First-principles data

Crystal & Theory & Remark & Result \\
\hline
In(101) on BaO-ended BaZrO3(001) (cubic perovskite structure) & r²SCAN+rVV10 & - & spacing 2.85 Å \\
Pt(111)/Ti5Si3(10−10) stack & r²SCAN+rVV10 & - & spacing 1.73 Å \\
Au(001)/Ti2N(111) stack & r²SCAN+rVV10 & - & spacing 2.11 Å \\
Ni(111) on NiGe(210) (MnP structure) & r²SCAN+rVV10 & - & spacing 1.70 Å \\
Cu(111)/CaSnO3(001) stack & r²SCAN+rVV10 & - & spacing 1.63 Å \\
W(110)/baddeleyite-type ZrO2(−111) stack & r²SCAN+rVV10 & - & spacing 1.54 Å \\
W(110) on Li2SiO3(100) (lithium metasilicate structure) & r²SCAN+rVV10 & - & spacing 2.35 Å \\
Cu3Au(111) on ZrO2(210) (polar orthorhombic hafnia structure) & r²SCAN+rVV10 & - & spacing 1.98 Å \\
Ni(001)/Pt2Si(112) stack & r²SCAN+rVV10 & - & spacing 1.80 Å \\
Pd(111)/CdF2(111) stack & r²SCAN+rVV10 & - & spacing 2.29 Å \\
Pd(111) on Ta2O5(111) (B-type pentoxide structure) & r²SCAN+rVV10 & - & spacing 1.87 Å \\
Pt(111)/NiGe(111) stack & r²SCAN+rVV10 & - & spacing 1.85 Å \\
Re(0001)/Hf-terminated SrHfO3(010) stack & r²SCAN+rVV10 & - & spacing 1.89 Å \\
BiOBr monolayer/NbN(100) & r²SCAN+rVV10 & - & spacing 2.948 Å; work function of the contact 3.176 eV; change of vacuum level on adding the sheet 0.942 eV \\
Sb(0001) on PtCoO2(01−12) (delafossite structure) & r²SCAN+rVV10 & - & spacing 1.94 Å \\
CuZn(110)/Na2O(111) stack & r²SCAN+rVV10 & - & spacing 2.85 Å \\
In(101)/MgO(110) stack & r²SCAN+rVV10 & - & spacing 2.45 Å \\
Ir(001) on Ga2O3(0001) (corundum structure) & r²SCAN+rVV10 & - & spacing 2.07 Å \\
Os(0001)/TiO2-terminated BaTiO3(001) stack & r²SCAN+rVV10 & - & spacing 2.06 Å \\
SnSe monolayer/NbN(100) & r²SCAN+rVV10 & the sheet didn't stay whole & spacing 2.783 Å; work function of the contact 3.199 eV; change of vacuum level on adding the sheet 0.382 eV \\
Ir(111)/Ti-terminated Ti2AlN(0001) stack & r²SCAN+rVV10 & - & spacing 2.22 Å \\
TiN(001)/Hf-terminated SrHfO3(101) stack & r²SCAN+rVV10 & - & spacing 2.11 Å \\
TiAl(101)/polar orthorhombic hafnia-type ZrO2(210) stack & r²SCAN+rVV10 & - & spacing 1.90 Å \\
Zr(0001) on LiYF4(112) (scheelite structure) & r²SCAN+rVV10 & - & spacing 1.81 Å \\